DFT results

| Compound | Space group | Theory | Result |
|---|---|---|---|
| HfZrRu₂N₄ | P2/m, #10 | PBEsol | volume of the conventional unit cell (8 atoms) 82.35 Å³ |
| stannite copper cadmium tin selenide | - | OFR2 | volume of the conventional unit cell (Z = 2) 384.2 Å³; volume per atom 24.01 Å³ |